DFT results

Be3SeS2 [Cmc21], temperature: 300; Boltzmann equation in the hybrid HSE06; average lattice thermal conductivity at 300 K from the Boltzmann transport equation (HSE06) 52.07 W/(m·K); κ_L along the lowest-κ direction at 300 K (HSE06, BTE) 48.14 W/(m·K); lattice thermal conductivity anisotropy ratio κ_max/κ_min at 300 K (BTE, HSE06) 1.20; HSE06 mean relative line width of the phonon modes at 300 K from the Peierls-Boltzmann equation 0.30 %; off-diagonal fraction κ_OD/κ_L at 300 K from phonon Boltzmann transport at the HSE06 level 0.22 %